Nb2SnC (C2/m, #12) by r²SCAN -> volume of the unit cell (Z = 2) 129.0 Å³, volume per atom 16.12 Å³
AuCu (C2/m, #12) by EAM (force field) -> conventional cell volume (4 atoms) 57.71 Å³, volume per atom 14.43 Å³
ZrNbMo4 (P-3m1, #164) by PET-OMat-S (machine-learned potential) -> conventional cell volume 102.0 Å³, number of atoms in the cell 6, volume per atom 16.99 Å³
La2Cu2Sn (P4/mbm, #127) by r²SCAN -> volume of the unit cell 238.4 Å³, number of atoms in the cell 10
NaSi5 (P-421m, #113) by PET-OMat-S (machine-learned potential) -> unit-cell volume (Z = 2) 220.1 Å³
RhGa3 (Cmcm, #63) by r2SCAN+D4 -> unit-cell volume (Z = 4) 241.3 Å³
Li4CoTiO6 (C2, #5) by r2SCAN+U -> cell volume V (24 atoms) 202.3 Å³, volume per atom 8.430 Å³
K3GaH2F4 (C2/m, #12) by HSE06 -> volume of the unit cell 326.3 Å³, number of atoms in the cell 20, volume per atom 16.31 Å³
Bi (Im-3m) by revPBE -> volume of the conventional unit cell 64.18 Å³, number of atoms in the cell 2, volume per atom 32.09 Å³
PtAuSn2 (P-3m1) by GGA-PBE -> cell volume V 88.87 Å³, number of formula units Z 1, volume per atom 22.22 Å³
In2GaN3 (P3m1, #156) by PET-OMAD-S (machine-learned potential) -> unit cell volume (6 atoms) 84.84 Å³
Cd4SnSb (P4/mmm, #123) by revTPSS -> cell volume V (6 atoms) 160.6 Å³